{"formula": "monoclinic BiScCaTe2Se2", "sg": "P2/m, #10", "xc": "DFT-PBEsol", "unit-cell volume [Å³]": 204.4, "number of formula units Z": 1}
{"formula": "trigonal cadmium mercury telluride Cd2HgTe3", "sg": "P3m1, #156", "xc": "PET-MAD-S 1.6 (machine-learned potential)", "unit cell volume (6 atoms) [Å³]": 211.8}
{"formula": "tetragonal intermetallic BaSc4Ir3Zn", "sg": "P4/nmm, #129", "xc": "DFT-PBEsol", "cell volume [Å³]": 365.0, "number of formula units Z": 2, "volume per atom [Å³]": 20.28}
{"formula": "Mo3Co3N", "sg": "Fd-3m", "xc": "DFT-r2SCAN", "unit-cell volume (Z = 16) [Å³]": 1336, "volume per atom [Å³]": 11.93}